Calculated properties

La2Ir4ZnGe3 [P-4m2, tetragonal] by r2SCAN meta-GGA => absorption of a small sphere in water (400 to 700 nm) 14 μm²/μm³, absorption of a small sphere in water (700 to 1350 nm) 4.9 μm²/μm³
Ba2LaCu2NbO8 [I4/mcm] by r2SCAN meta-GGA (remark: has imaginary modes) => most imaginary phonon frequency -82 cm-1, highest phonon frequency 856 cm-1
Zn3GaAlSe6 [R3m, rhombohedral] by MACE-MPA-0 (machine-learned potential) => elastic constant C11 70.87 GPa, elastic constant C12 36.80 GPa, elastic constant C13 9.23 GPa, elastic constant C33 33.48 GPa, elastic constant C44 -0.88 GPa
Tl2AgMnCl5 [Cmc21, orthorhombic] by r2SCAN+U+rVV10 => net moment 0.00 μB per atom
C12H17FN2O3 [P-1] by r2SCAN+rVV10 => bulk over shear modulus 2.35, longitudinal sound speed 3.75 km/s, transverse sound speed 1.95 km/s, mean sound speed 2.19 km/s, Debye temperature 320 K, minimum lattice thermal conductivity 1.0 W/(m K)
FePdAu [C2/m] by r2SCAN meta-GGA => states at Fermi level with spin-orbit coupling 0.46 per eV per atom
Y4Ti4Si3Ge [I4mm, tetragonal] by vdW-DF3-opt1 => density of states within about 0.4 eV of the Fermi level 1.092 states/eV per atom, energy of mixing from YTiGe and YTiSi in the P4/nmm structure -0.199 meV/atom
Rb2Nb6VCl18 [R-3, rhombohedral], 300 K by r2SCAN+U => cubic forces at classical thermal displacements percent of harmonic 16, four phonon percent of heat carrying phonons scattering 13, tunnelling percent of conductivity 13
YZr2B6 [P6/mmm, hexagonal] by r2SCAN meta-GGA => states at the Fermi level 0.17 per eV per atom
ThNi [Pnma, orthorhombic] by r2SCAN meta-GGA => net spin moment (with spin-orbit coupling) 0.10 μB per formula unit
MgScHfS4 [Imma, orthorhombic] by r2SCAN meta-GGA => shear modulus 27.1 GPa, Young's modulus 73.3 GPa, Poisson ratio 0.35, density 4.17 g/cm³, hydrostatic bulk modulus 81.8 GPa, universal anisotropy index 0.45
C4H4CdN10 [Pbcn, orthorhombic] by r2SCAN+rVV10 => highest phonon frequency 3597 cm-1, highest longitudinal phonon frequency at gamma 3596 cm-1, mean phonon frequency 943 cm-1, Debye temperature of the mean phonon frequency 1809 K, widest phonon gap 1559 cm-1, zero point energy 175.4 meV/atom
V4AlC3 MAX phase by r2SCAN meta-GGA => plasma energy 2.5 eV, root mean square Fermi speed 0.26 ×10⁶ m/s, states of both spins at Fermi level 0.38 per eV per atom, electron phonon coupling lambda 0.23, transport electron phonon coupling 0.25, phonon energy below which half of the transport coupling lies 34 meV
WTi2Al3 [Amm2, orthorhombic], uniaxial strain ∥ [001]: -1.2% by DFT (PBEsol) => density of states within about 0.2 eV of the Fermi level 0.693 states/eV per atom, energy relative to the unstrained cell 0.889 meV/atom, uniaxial stress, positive in tension -1.390 GPa
KLiS [P63/mmc, hexagonal] by r2SCAN meta-GGA => elastic constant (C11) 68.9 GPa, elastic constant (C12) 17.1 GPa, elastic constant (C13) 15.2 GPa, elastic constant (C33) 41.9 GPa, elastic constant (C44) 20.5 GPa
(01-12)-oriented Y5Ti3N8 surface [R-3m, rhombohedral] by the study of adsorption in HSE06 (starting from r2SCAN's structures) (remark: on one of two sides that nearly tie) => adsorption energy of O by HSE06 -0.733 eV
Mg2CoRhSb2 [Ibam] by r2SCAN meta-GGA => log moment slope with log volume 1.28, hydrostatic bulk modulus 83.7 GPa
Co2NiRh [I4/mmm, tetragonal] by r2SCAN meta-GGA => reflectance (450 nm) 66 %, reflectance (550 nm) 63 %, reflectance (633 nm) 66 %, reflectance (650 nm) 67 %
La3Ga2Ge3 [Cmcm, orthorhombic] by r2SCAN meta-GGA => mean interband ε2 from 800 to 2500 nm 27
WCoNi2 [Cmcm, orthorhombic] by r2SCAN meta-GGA => field gradient Vzz (Ni) -2.07 ×10²¹ V/m², field gradient's asymmetry (Ni) 0.75, quadrupole coupling size (Ni) 8.10 MHz, highest NQR line (Ni) 4.42 MHz
V3CrGa2N2 [P3m1, trigonal] by r2SCAN meta-GGA => shear modulus 114 GPa, Young's modulus 277 GPa
amorphous Si–N–H (74 at.% Si, 17 at.% N and 9 at.% H, ρ = 2.413 g/cm³) by r2SCAN+rVV10 (remark: a learned potential made the glass; this method failed its lab check; its conductivities tend to be low) => Allen-Feldman thermal conductivity at 300 K 0.720 W/(m K), thermal diffusivity at 300 K 0.398 mm²/s
Co2Sn13 [P-1] by r2SCAN meta-GGA => shear modulus 23.5 GPa, Young's modulus 61.7 GPa, Poisson ratio 0.31, density 7.11 g/cm³, hydrostatic bulk modulus 53.0 GPa, universal anisotropy index 0.95
RbUGeO5 [C2/c, monoclinic] by r2SCAN+U => sizes of spin moments (with spin-orbit coupling, U) 0.83 μB
C4H10Cl2N10Zn [C2/c, monoclinic], external pressure of 8 GPa by HISS => calculated smallest direct gap 6.370 eV
CrNb6O4 [I4mm], double counting: following, bands: pbesol, kelvin: 600 by PBEsol+DMFT at 600 K => magnetic ions' share of the states at the poorer edge of the gap by DMFT, taken as 0 if there is no gap or a wide band sets it 0.00 %
Ti6SnGeN2 [Amm2, orthorhombic], 1/1 SL by HISS+SOC => calculated band gap 0.00 eV
Y2CuO4 [I4/mmm, tetragonal] by r2SCAN shifted to the HSE06 gap => refractive index at long wavelengths 2.21, electronic permittivity 4.86, refractive index at 589 nm 2.35, birefringence at long wavelengths 0.446, birefringence at 589 nm 0.616, Abbe number 8.7
Y6PtSe2S3 [C2/m] by r2SCAN meta-GGA => band centre from the Fermi level (filled shells, S 3p) -5.35 eV
Fe2Co3Ni2 [C2/m, monoclinic] by r2SCAN meta-GGA => states at the Fermi level per eV per atom of its element (Fe 3d) 0.56, states at the Fermi level per eV per atom of its element (Co 3d) 0.60, states at the Fermi level per eV per atom of its element (Ni 3d) 0.67
film of Ru(10-10) [P63/mmc] on BaF2(111) [Fm-3m], lattice match 2 by r2SCAN+rVV10 (remark: this method failed a lab check: work of separation) => work of separation 0.743 J/m²
Ca2Ir2Cu [C2/c, monoclinic], neutral Vac_Ca center, Ca-rich limit by r2SCAN meta-GGA => defect formation energy 2.77 eV